formula; symmetry; method; result
MnSc2SnO6; R3; r2SCAN+U; "unit-cell volume (hexagonal axes) 356.4 Å³; number of atoms in the cell 30"
Al2PSb; Cm; HISS; "unit-cell volume 388.4 Å³; number of formula units Z 4"
AgCu3Ni2Sn2; Pm; r²SCAN; unit-cell volume (Z = 1) 114.0 Å³
La2Sc2Ge2N; I4/mmm; PET-OMAD-S (machine-learned potential); unit-cell volume (14 atoms) 302.0 Å³
full-Heusler Ru2VGe; -; HSE; "unit-cell volume 212.3 Å³; number of formula units Z 4; volume per atom 13.27 Å³"
Mo2Zn3Ga; P63/mmc; r²SCAN; "unit-cell volume 166.3 Å³; number of formula units Z 2"
Y2SiP; Cmcm; r2SCAN+rVV10; unit-cell volume (Z = 4) 357.4 Å³
Sc5RhAu4; P4/mmm; GGA-PBEsol; "unit-cell volume 183.6 Å³; number of atoms in the cell 10"